1. SrIn₂Al₂ intermetallic in I4/mmm, #139: r2SCAN volume of the unit cell 253.8 Å³, number of formula units Z 2